Simulation summary

According to r2SCAN meta-GGA, InB3N4 in P-43m has a conventional cell volume of 64.57 Å³ and a number of atoms in the cell of 8.